First-principles data

| compound | space group | system | theory | remark | result |
|---|---|---|---|---|---|
| LaCoInGaBi | Pmmm | 1/1 superlattice | HSEsol | - | θ_D from the mean sound velocity 234.4 K |
| Mg2ZnTe3 | Cc | - | HSE06 | - | theoretical band-gap energy 2.9 eV |
| BeMg3S2Se2 | R3m | (10-10)-plane biaxial strain: -2.25% | r2SCAN | doubtful | electron band mass 0.45 m_e |
| RaSbO2Cl | Cmcm | recoil-free γ-ray resonance absorption by antimony-121 | r2SCAN | - | δ_IS (Sb, rel. to InSb) -2.32 mm/s; quadrupolar coupling constant at the Sb nucleus 13.08 mm/s; principal EFG component V_zz at the Sb site -29.8 ×10²¹ V/m²; (V_xx − V_yy)/V_zz at the Sb site 0.29 |